At the DFT-r2SCAN level, Na2O6OsTl3 (space group C2/m) shows a DOS at E_F of 0.20 per eV per atom.